First-principles data

Q: What does r2SCAN+rVV10 give for Ti2AuZnSb3 (space group P63mc, hexagonal)?
A: The unit cell volume (14 atoms) is 305.8 Å³ and the volume per atom is 21.84 Å³.